First-principles data

MnSi (manganese monosilicide) [No. 14]; r2SCAN; magnetic moment 0.96 μB per atom; vs measured: MnSi (P213): saturation moment per atom 0.2 μB (below Curie temperature)
La6Sb2AsTe3 [No. 12]; r2SCAN+rVV10; Te 5s-band center vs. E_F (occupied states) -12.01 eV; Te 5p electron count per atom (filled states) 4.4; Te 5p-band center vs. E_F (occupied states) -3.76 eV
AgGaS2 (silver gallium sulfide) [No. 33], S_Ga; r2SCAN with HSE06 band edges; (0/+) donor level above the valence band 0.67 eV; (0/+) donor level below the conduction band 1.71 eV; (−/0) acceptor level above the valence band 1.08 eV; (−/0) acceptor level below the conduction band 1.30 eV; (2−/−) double acceptor level above the valence band 2.20 eV; (2−/−) double acceptor level below the conduction band 0.18 eV
HfCoSi [Cmcm]; r2SCAN; (ρλ)_max (worst transport axis) 31.8 ×10⁻¹⁶ Ω m²